DFT results

Formula & Symmetry & Theory & Result \\
\hline
Hf3VIn2C2 & P3m1 & r2SCAN & unit-cell volume (8 atoms) 133.2 Å³ \\
PdAgO$_2$ & P2/m, no. 10 & r2SCAN & conventional cell volume 105.8 Å³; number of atoms in the cell 8 \\